DFT results

Ca₂PF in Pmmn | DFT-r2SCAN | mean phonon frequency (Ca): 189 cm-1 | mean phonon frequency (P): 221 cm-1 | mean phonon frequency (F): 241 cm-1